r²SCAN predicts that tetragonal B2CNi2Y (I4/mmm) has a colour CIELAB (L*) of 76, a colour CIELAB (a*) of 4, a colour CIELAB (b*) of -2 and a colour CIELAB (C*) of 4.
r²SCAN gives rhombohedral BaCaO8Ru2 (R-3) a bulk modulus of 48 GPa.
r²SCAN gives Ti5Al11 (P4mm) (remark: metallic, and in good metals electrons carry most of the heat) a bulk over shear modulus of 1.29, a longitudinal sound speed of 8.18 km/s, a transverse sound speed of 5.05 km/s, a mean sound speed of 5.57 km/s, a Debye temperature of 663 K and a minimum lattice thermal conductivity of 1.6 W/(m K).
r²SCAN predicts that monoclinic BaGe2Mg3 (C2/m) (remark: the crystal is unstable) has an energy given off on taking up solid Al of 0.46 eV per Al atom.
r²SCAN predicts that tetragonal Pb2RhRuSc4 (P4/mmm) (face: (0 0 1)) has a mean surface energy of the equilibrium shape of 1.10 J/m², a flatness of the equilibrium shape of 1.21, an elongation of the equilibrium shape of 1, a sphericity of the equilibrium shape of 0.96, a formation energy of a 5 nm particle of -0.471 eV per atom and a share of the equilibrium shape on {001} of 12 %.
rSCAN predicts that BaMgBiH (P4/nmm) has a calculated smallest direct gap of 1.380 eV.
r²SCAN+U predicts that monoclinic Br2Cs2I4Pu (C2/m) has a mean Bader basin volume (Cs) of 42.1 Å³, a mean Bader basin volume (Pu) of 20.4 Å³, a mean Bader basin volume (I) of 53.2 Å³ and a mean Bader basin volume (Br) of 42.4 Å³.
r²SCAN gives trigonal Ag3C6FeN6 (P-31m) an energy above hull of 436 meV/atom, a cohesive energy of 5.07 eV/atom and a density of 3.09 g/cm³.
r²SCAN predicts that orthorhombic Pd3RhV2 (Pmm2) has an electrons per atom (filled shells, V 3d) of 3.7, a band centre from the Fermi level (filled shells, V 3d) of -1.85 eV, an electrons per atom (filled shells, Rh 4d) of 8.3, a band centre from the Fermi level (filled shells, Rh 4d) of -2.72 eV, an electrons per atom (filled shells, Pd 4d) of 9.2 and a band centre from the Fermi level (filled shells, Pd 4d) of -3.38 eV.
r²SCAN predicts that tetragonal CaIn6Y (P4/mmm) has a bulk modulus of 51 GPa.
r²SCAN predicts that monoclinic Cu3ScZn6 (P21/c) has a states at the Fermi level of 0.34 per eV per atom.
r²SCAN gives trigonal Al2Fe3Si (P-3m1) a permittivity at 633 nm (ε2) of 16.
HSE predicts that a C-for-O substitution in triclinic Al2BaO14P4 (P-1) (2i site at (0.23, 0.64, 0.98)) has a transition level above valence band (+2/+1) of 1.65 eV, a transition level below conduction band (+2/+1) of 5.83 eV, a transition level above valence band (+1/0) of 3.56 eV, a transition level below conduction band (+1/0) of 3.91 eV, a transition level above valence band (0/-1) of 4.07 eV and a transition level below conduction band (0/-1) of 3.41 eV.
r²SCAN+rVV10 predicts that RhV2Te6 (C2/m) has a largest spin moment within a sphere of 1.56 μB.
r²SCAN+rVV10 predicts that monoclinic ordered Sr1.5Ca0.5Pd (C2/m) has a nearest neighbours (Pd–Pd) of 2.84 Å, a nearest neighbours (Ca–Pd) of 2.97 Å and a nearest neighbours (Sr–Pd) of 3.07 Å.
r²SCAN+rVV10 predicts that the (011) surface of VRe2O9 (Cmc21) (remark: may be polar) has a surface energy of 0.33 J/m².
r²SCAN predicts that rhombohedral Mg7Sc6 (R-3m) has a nearest neighbours (Mg–Mg) of 2.86 Å, a nearest neighbours (Sc–Sc) of 2.89 Å and a nearest neighbours (Sc–Mg) of 3.23 Å.
r²SCAN predicts that trigonal BaP2S8Ti (P-3) has a volume of 22.2 Å³ per atom.
r²SCAN+rVV10 predicts that monoclinic La4Se2SiTe (P2/m) (remark: metallic, and in good metals electrons carry most of the heat) has a bulk over shear modulus of 1.83, a longitudinal sound speed of 4.37 km/s, a transverse sound speed of 2.45 km/s, a mean sound speed of 2.73 km/s, a Debye temperature of 261 K and a minimum lattice thermal conductivity of 0.53 W/(m K).
r²SCAN gives tetragonal Co3TaTi2 (P4/mmm) a reflectance (450 nm) of 52 %, a reflectance (550 nm) of 48 %, a reflectance (633 nm) of 48 % and a reflectance (650 nm) of 48 %.
r²SCAN+SOC predicts that monoclinic HfMoS8Sn2 (C2/m) (biaxial ε∥ = +1.5%, (010) plane) has a calculated band gap of 0.00 eV.
rigid-ion Morse (force field) predicts that Li2ZrO3 (Cmmm) has a volume of 11.0 Å³ per atom.
r²SCAN+U predicts that rhombohedral Ca2O6TbU (R3) (remark: 4f levels left out) has an energy above hull of 3 meV/atom, a density of 6.44 g/cm³ and a net moment without 4f moments of 1 μB per formula unit.
r²SCAN+rVV10 predicts that SrCaIrAl (R3m) has a resistivity times mean free path along worst axis of 22.7 ×10⁻¹⁶ Ω m².
GGA-PBEsol gives hexagonal CuPd5 (P-62m) a density of 11.65 g/cm³, a mean distance to the nearest neighbour of 2.689 Å, a lattice constant a of 4.683 Å, a lattice constant c of 4.471 Å and a mean distance from the Cu site to its 12 nearest neighbours of 2.710 Å.
r²SCAN+SOC predicts that electron carriers in chalcopyrite AgInS2 (I-42d) (remark: The undoped crystal's own electrons and holes change the coefficient by 10 μV/K or more up to 10¹⁸ per cm³ at 900 K, and the second set's often at heavier doping and lower temperature too. Those values hang on the gap, and on giving electrons and holes the same relaxation time. r2SCAN usually makes a gap too narrow. HSE06 gives these bands a gap of 1.48 eV) has a Seebeck coefficient at 300 K (doping 1e+18 per cm³) of -243 μV/K, a Seebeck coefficient at 300 K (doping 1e+19 per cm³) of -89 μV/K and a Seebeck coefficient at 300 K (doping 1e+20 per cm³) of -26 μV/K.
r²SCAN predicts that rhombohedral In2LaMg2Sr2 (R-3m) has a states at the Fermi level of 0.40 per eV per atom.
r²SCAN+rVV10 with HSE06 band edges gives TaAs (101) [I41md] deposited on AlSb (110) [F-43m] (remark: this method failed a lab check: a barrier's change between two metals on one substrate) an electron barrier of 0.660 eV and a hole barrier of 0.894 eV.
r²SCAN predicts that orthorhombic Al6Co5Mn (110) (Cmmm) has a work function of 4.20 eV.
r²SCAN+SOC gives orthorhombic Bi2CaCdSr (Cmc21) a r2SCAN gap with the coupling of 0.00 eV.
r²SCAN+U predicts that triclinic FeMoO7V (100) (P-1) (top layer O, then O and Fe) has a moment within spheres of topmost atoms (Fe) of 3.77 μB.
r²SCAN predicts that PrPtSn (P-62m) has an electrons per atom (filled shells, Sn 5p) of 2.8 and a band centre from the Fermi level (filled shells, Sn 5p) of -3.11 eV.